Simulation summary

formula; symmetry; system; functional; remark; result
orthorhombic Mn2(PO4)Cl; #33; -; r2SCAN+U; -; "maximum local spin magnetic moment μ_spin within a sphere 4.21 μ_B; mean spin splitting ⟨ΔEs⟩ of the filled bands (topmost 1 eV) 0.020 eV; average spin splitting in the lowest 1 eV of unoccupied states 0.007 eV; ΔE (lowest non-altermagnetic order minus lowest altermagnetic order) 0.4 meV per magnetic atom"
Se_Si substitutional impurity at the NiSi(010)∥Si(001) interface; -; 1.69×10¹⁴ atoms/cm²; r2SCAN; "a lone dopant may differ; an idealized interface; this method failed its lab check"; relative energy (Si site in bulk-like NiSi vs. main interface site) 1.40 eV
hexagonal GaAg3 intermetallic; #187; -; LDA+SOC; -; density of states N(E) averaged over approximately EF ± 0.2 eV 0.225 states/eV per atom
tetragonal Zn2GeS4; #121; -; r2SCAN; -; B0 48 GPa
trigonal ordered Ge0.75Si0.25H; #156; -; r2SCAN+rVV10; -; B0 24 GPa
tetragonal lanthanum silicide La5Si3; #140; -; r2SCAN; -; Fermi-level density of states 0.78 per eV per atom
Sr2ScSnO6; Fm-3m; -; HSE06; -; magnitude of the largest O magnetic moment within atomic spheres 0.18 μ_B
AgMnIn2Se4; Fmm2; -; r2SCAN+rVV10; -; "μ0M 0.26 T; spin polarisation at the Fermi level -7 %"
Pmmn Cu3Ge(001) on R-3m KNdS2(0001); -; -; r2SCAN+rVV10; -; "shortest interatomic distance across the interface 3.32 Å; interfacial dipole 2.25 eV"
CaMnIrSi2; I-4m2; -; r2SCAN+SOC; -; "orbital moment μL of Mn for spins parallel to the c axis 0.058 μ_B; orbital contribution to the Mn magnetic moment with spins oriented along the a axis 0.057 μ_B"
rhombohedral KTl3(CO3)4; #155; -; r2SCAN; -; "wavelength of the dip in R(λ) 460 nm; R_min at the reflectivity dip 9 %"
HfGa2/ZnO(000-1) interface; -; -; r2SCAN; -; specific interfacial energy -2.50 J/m^2
MnIr(112) [P4/mmm] on GaP(110) [F-43m]; -; -; r2SCAN+rVV10; this method failed a lab check: work of separation; W_sep 2.54 J/m^2
monoclinic silver protactinium iodide AgPaI6; #12; -; r2SCAN+rVV10; -; "formation energy relative to the convex hull 0.0 meV per atom; E_coh 3.19 eV per atom; calculated density 5.74 g/cm^3; formation energy per atom including spin-orbit coupling -0.854 eV per atom"
triclinic silver palladium gold fluoride AgPd2AuF8; #2; -; r2SCAN+rVV10; -; "mean Ag Bader volume 15.9 Å3; mean Pd Bader volume 15.9 Å3; mean Au Bader volume 18.3 Å3; mean F Bader volume 12.5 Å3"
monoclinic copper niobium oxide CuNbO3; #12; +2.4% (001) biaxial strain; PBEsol; without LO-TO splitting; highest optical phonon frequency at Γ 888 cm-1
SiO2(001) [P41212] on W(100) [Im-3m]; -; -; r2SCAN+rVV10; "an idealized interface; this method failed its lab check"; "relaxed-ion inverse interface capacitance -2.3 m²/F; interface contribution to EOT (relaxed ions) -0.8 Å"
CsLiZrBr6; P-31c; -; r2SCAN+rVV10; -; hole effective mass in the ab plane 4.2 mₑ
BaAgSb; P63/mmc; Sr on Ag's site, in the growth that favours it most; r2SCAN+rVV10 with HSE06 band edges; -; "defect formation energy of the +1 charge state for EF at the valence band edge 1.24 eV; defect formation energy of the 0 charge state for EF at the valence band edge 1.70 eV; defect formation energy of the -1 charge state for EF at the valence band edge 2.30 eV; defect formation energy of the -2 charge state for EF at the valence band edge 3.12 eV; defect formation energy of the -3 charge state for EF at the valence band edge 4.09 eV"
cubic thulium sulfide TmS; #225; -; r2SCAN; -; "single-crystal elastic constant C11 274 GPa; single-crystal elastic constant C12 30.3 GPa; single-crystal elastic constant C44 26.2 GPa"
ZnSe/Zn0.3125Cd0.25Mg0.4375S on GaAs(110); -; -; HSE06+SOC; -; "conduction band offset Ec(Zn0.3125Cd0.25Mg0.4375S) − Ec(ZnSe) 0.004 eV; valence band offset Ev(ZnSe) − Ev(Zn0.3125Cd0.25Mg0.4375S) 0.988 eV; calculated band gap of ZnSe 2.318 eV; calculated band gap of Zn0.3125Cd0.25Mg0.4375S 3.310 eV"
monoclinic chromium nickel phosphide Cr3NiP4; #8; -; PBEsol+DMFT; -; "largest screened d-shell local moment in the paramagnetic phase 0.858 μ_B; largest unscreened (instantaneous) d-shell local moment 2.081 μ_B; QP mass enhancement 1.588"
monoclinic sodium magnesium oxide Na2MgO2; #14; -; r2SCAN; -; "electron DOS effective mass 0.39 mₑ; effective conduction band density of states (300 K) 6.1e+18 cm⁻³; E_CB2 − E_CB1 2.29 eV; effective mass of a hole (m*h) 5.5 mₑ; hole DOS mass mdh 14 mₑ; valence band effective density of states Nv at 300 K 1.3e+21 cm⁻³"
Ge26As5Sb13Se56 glass; -; -; r2SCAN+rVV10; "a learned potential made the glass; its conductivities tend to be high"; "minimum thermal conductivity κ_min at 300 K from the Cahill model 0.29 W/(m·K); high-temperature minimum thermal conductivity (Cahill model) 0.29 W/(m·K); longitudinal sound velocity 2.39 km/s; transverse sound speed cT 1.31 km/s"